Calculated properties

Within r²SCAN, Nb₂RhAu₂ in Immm is found to have a C11 of 314 GPa, a C12 of 164 GPa, a C13 of 112 GPa, a C22 of 312 GPa, a C23 of 167 GPa and a C33 of 310 GPa.

Sc₃NiAu₂Zn₃ in P-62m was studied in r²SCAN, where its C11 equals 149 GPa, its C12 equals 84.6 GPa, its C13 equals 102 GPa, its C33 equals 117 GPa and its C44 equals 50.9 GPa.

Sr₂NpVO₆ in P2₁/c was studied in r²SCAN, where its C44 equals 72.1 GPa, its C55 equals 61.7 GPa, its C66 equals 67.3 GPa, its C15 equals 1.1 GPa, its C25 equals -0.5 GPa and its C35 equals 3.5 GPa.

Y2PtSi2 in C2/m was studied in r²SCAN, where its C46 equals 10.8 GPa.